DFT results

* Cs₃TlCr₂Br₉ (space group P3̄m1): r2SCAN+U+rVV10 density of states at the Fermi energy including spin-orbit interaction 0.07 per eV per atom